Sr3CoScO6 (strontium cobalt scandium oxide) (R-3c)
functional: r2SCAN+U
unit cell volume (hexagonal axes): 860.6 Å³
number of atoms in the cell: 66
volume per atom: 13.04 Å³

MnFe intermetallic (Imma)
functional: DFT-r2SCAN
unit cell volume: 102.6 Å³
number of formula units Z: 4
volume per atom: 12.83 Å³

Sc3In2N5 (scandium indium nitride) (R-3m)
functional: SevenNet-0 (machine-learned potential)
unit cell volume (hexagonal axes): 359.3 Å³
number of formula units Z: 3
volume per atom: 11.98 Å³

PdFe3CuNi2 intermetallic (P1)
functional: DFT-r2SCAN
unit cell volume (Z = 1): 84.09 Å³
volume per atom: 12.01 Å³

SnCdGe2As4 (Cm)
functional: PET-OMat-S (machine-learned potential)
unit cell volume: 427.1 Å³
number of formula units Z: 2

Nb2PdTe6 (C2/m)
functional: vdW-DF-cx
unit cell volume (18 atoms): 468.7 Å³
volume per atom: 26.04 Å³

Zn2InSbO6 (R3)
functional: DFT-r2SCAN
unit cell volume (hexagonal axes): 339.9 Å³
number of formula units Z: 3

TiPd2Pt intermetallic (Cmcm)
functional: DFT-r2SCAN
unit cell volume: 237.8 Å³
number of atoms in the cell: 16

Hg2MnPt3Se6 (P-3m1)
functional: DFT-r2SCAN
unit cell volume (Z = 1): 256.6 Å³
volume per atom: 21.38 Å³

rutile-type ZnF2
functional: DFT-r2SCAN
unit cell volume: 69.42 Å³
number of atoms in the cell: 6

CrWF6 (chromium tungsten fluoride) (P312)
functional: r2SCAN+U
unit cell volume: 98.48 Å³
number of formula units Z: 1
volume per atom: 12.31 Å³

Ti2CuAl intermetallic (P4/mmm)
functional: DFT-PBEsol
unit cell volume: 118.0 Å³
number of atoms in the cell: 8